Calculated properties

compound & space group & system & method & remark & result \\
\hline
Ba2SrThTe7 & Imm2 & - & r2SCAN+rVV10 & - & calculated minimum direct band gap 0.19 eV; calculated Eg^SOC 0.14 eV \\
HfCrAl₆ intermetallic & #123 & spins 120° spiral & SOGGA & - & density of states within about 0.4 eV of the Fermi energy 0.432 states/eV per atom; highest spin moment of any atom 1.429 μB \\
CHf₂N & #166 & - & r2SCAN & - & real part of the dielectric constant at a wavelength of 633 nm -3.4; imaginary part of the dielectric constant at a wavelength of 633 nm 3.7 \\
MnFe₂Sn intermetallic & #123 & - & LDA & - & density of states within about 0.4 eV of the Fermi energy 1.084 states/eV per atom; spin polarization ratio near the Fermi energy -0.41 %; highest spin moment of any atom 2.819 μB \\
SrCaLaSbO6 & Pc & holes & HSE06 + SOC & The holes are so heavy that they may hop rather than move in bands, which the calculation assumes & thermopower S with 1e+18 carriers/cm³ at 300 K 751 uV/K; thermopower S with 1e+19 carriers/cm³ at 300 K 552 uV/K; thermopower S with 1e+20 carriers/cm³ at 300 K 355 uV/K; thermopower S with 1e+21 carriers/cm³ at 300 K 165 uV/K \\
Zn2SnGeP4 & I-4 & electrons & HSE06 + SOC & - & thermopower S with 1e+18 carriers/cm³ at 300 K -427 uV/K; thermopower S with 1e+19 carriers/cm³ at 300 K -247 uV/K; thermopower S with 1e+20 carriers/cm³ at 300 K -131 uV/K; thermopower S with 1e+21 carriers/cm³ at 300 K -62 uV/K \\
Ca₃Ta₂O₈ (calcium tantalum oxide) & #64 & at 600 K & r2SCAN & - & lattice component of thermal conductivity (κl) 2.4 W/m·K; isotopically pure κph 2.4 W/m·K; lattice thermal conductivity at a crystallite size of 100 nm 2.0 W/m·K; lattice thermal diffusivity αL 0.97 mm²/s; constant-volume heat capacity 2.53 MJ/(m³ K); anharmonic phonon linewidth as a percentage of phonon frequency (weighted by heat capacity) 4.7 \\
RuW₂Te₄ (ruthenium tungsten telluride) & #1 & - & r2SCAN+rVV10 & - & W–W nearest-neighbor distance 2.63 Å; dNN(Ru–Te) 2.64 Å; dNN(W–Te) 2.71 Å \\
Na₂NiO₆Te & #163 & - & r2SCAN+U shifted to the HSE06 gap & - & RI (long-wavelength limit) 2.11; high-frequency relative permittivity 4.46; refractive index at 589 nm 2.25; long-wavelength refractive-index anisotropy 0.232; birefringence value (Δn) at λ = 589 nm 0.304; Abbe number 9.7 \\
dititanium nitride (Ti₂N) & #63 & (021)-oriented surface & PBEsol & - & surface energy γ 2.28 J m⁻² \\
Ca₂GeSe₃ & #71 & - & r2SCAN + SOC & - & intrinsic Seebeck coefficient at 900 K -388 uV/K \\
HfP₂Se₆ & #146 & at 600 K & r2SCAN+rVV10 & - & lattice component of thermal conductivity (κl) 1.3 W/m·K; isotopically pure κph 1.3 W/m·K; lattice thermal conductivity at a crystallite size of 100 nm 0.95 W/m·K; lattice thermal diffusivity αL 0.84 mm²/s; constant-volume heat capacity 1.50 MJ/(m³ K); anharmonic phonon linewidth as a percentage of phonon frequency (weighted by heat capacity) 2.8 \\
SrCa₂BiN (strontium calcium bismuth nitride) & #123 & - & r2SCAN and r2SCAN+rVV10 & - & static dielectric constant ε0 26.7 \\
VFe₅Cu₂ intermetallic & #139 & - & SevenNet-0 (machine-learned potential) & - & lowest zone-center optical phonon frequency (negative if imaginary) 96.00 cm-1 \\
CuC₅O₂N₂H₃Br & #26 & - & r2SCAN+rVV10 & - & μ0M 0.070 T; spin polarisation at the Fermi level -100 % \\
MgTiIn2 & P4/mmm & - & r2SCAN & - & relative change in magnetic moment per unit volumetric strain, (dM/M)/(dV/V) 1.53; hydrostatic bulk modulus 72.6 GPa \\